{"compound": "C3OSe4Y8", "space_group": "R-3m", "method": "r²SCAN", "electron–phonon coupling constant λ": 0.32, "percentage of the electron-phonon coupling constant λ from the three lowest branches [%]": 7, "T_c [K]": 0.00, "anisotropic superconducting transition temperature [K]": 0.00, "phonon-enhanced Sommerfeld coefficient [mJ/(K² mol of formula units)]": 13, "spin-summed density of states at the Fermi energy [per eV per atom]": 0.26}
{"compound": "GdMnSi", "space_group": "P4/nmm", "method": "PBEsol", "minority-spin electron-phonon coupling constant λ": 0.38, "minority-spin transport electron-phonon coupling constant": 0.39}
{"compound": "Ni3Ti-type Pd3Ti", "method": "r²SCAN", "electron–phonon coupling constant λ": 0.22, "percentage of the electron-phonon coupling constant λ from the three lowest branches [%]": 8, "T_c [K]": 0.00, "anisotropic superconducting transition temperature [K]": 0.00, "phonon-enhanced Sommerfeld coefficient [mJ/(K² mol of formula units)]": 4.3, "spin-summed density of states at the Fermi energy [per eV per atom]": 0.37}
{"compound": "Rh2Sr2Zn3", "space_group": "C2/m", "method": "r²SCAN", "electron–phonon coupling constant λ": 0.33, "percentage of the electron-phonon coupling constant λ from the three lowest branches [%]": 26, "T_c [K]": 0.00, "anisotropic superconducting transition temperature [K]": 0.00, "phonon-enhanced Sommerfeld coefficient [mJ/(K² mol of formula units)]": 9.3, "spin-summed density of states at the Fermi energy [per eV per atom]": 0.42}
{"compound": "Cu4ScSi2", "space_group": "P42/mnm", "method": "r²SCAN", "electron–phonon coupling constant λ": 0.34, "percentage of the electron-phonon coupling constant λ from the three lowest branches [%]": 16, "T_c [K]": 0.00, "anisotropic superconducting transition temperature [K]": 0.00, "phonon-enhanced Sommerfeld coefficient [mJ/(K² mol of formula units)]": 8.1, "spin-summed density of states at the Fermi energy [per eV per atom]": 0.37}